Calculated properties

formula	space group	case	theory	remark	result
HgZnSe2	I-42d	Nd on Hg's site	HSE06	4f levels left out	(+1/0) thermodynamic transition level above the valence band edge 1.00 eV; (+1/0) thermodynamic transition level below the conduction band edge 0.00 eV
F-43m GaSb(110) on F-43m SiC(110)	-	-	r2SCAN+rVV10	-	work of separation 1.50 J/m2; shortest distance across the interface 2.07 Å; interface dipole -0.312 eV